hexagonal Au$_2$W$_3$C$_2$ (space group P6$_3$/mmc, no. 194) / r²SCAN / net moment m per formula unit: 0.00 μB
tetragonal Ru$_2$KSb$_2$ (space group I4/mmm, no. 139) / r2SCAN+rVV10 / net moment m per formula unit: 0.00 μB
ZnCoTe2 (space group P-4m2) / HSE12s / net moment m per formula unit: 0.00 μB
Ba4Ga2O7 (space group P21/c) / HSE06 / net moment m per formula unit: 0.00 μB
orthorhombic YCaSi$_2$ (space group Pmmn, no. 59) / r2SCAN+rVV10 / net moment m per formula unit: 0.00 μB
orthorhombic PdMgCa (space group Pnma, no. 62) / r²SCAN / net moment m per formula unit: 0.00 μB
monoclinic Bi$_2$Si$_2$O$_7$ (space group P2$_1$/c, no. 14) / r²SCAN / net moment m per formula unit: 0.00 μB
rhombohedral Hf$_3$CN (space group R3m, no. 160) / r²SCAN / net moment m per formula unit: 0.00 μB
cubic AgRh (space group Pm-3m, no. 221) / r²SCAN (remark: another spin order may be lower) / net moment m per formula unit: 1.11 μB
tetragonal SnSrP (space group P4/nmm, no. 129) / r2SCAN+rVV10 / net moment m per formula unit: 0.00 μB
orthorhombic Ac$_6$O$_5$I$_6$ (space group Pmm2, no. 25) / rev-vdW-DF2 / net moment m per formula unit: 0.00 μB
rhombohedral AlFe$_8$ (space group R-3, no. 148) / r²SCAN / net moment m per formula unit: 20.23 μB
orthorhombic Ni$_3$Gd$_2$Si$_5$ (space group Ibam, no. 72) / PBE+U / net moment m per formula unit: 0.00 μB
ilmenite-type MgSnO3 (space group R-3) / r2SCANh / net moment m per formula unit: 0.00 μB
monoclinic BeBaSiO$_4$ (space group Cm, no. 8) / r²SCAN / net moment m per formula unit: 0.00 μB
monoclinic CoBaTeO$_5$ (space group C2/c, no. 15) / r2SCAN+U / net moment m per formula unit: 0.00 μB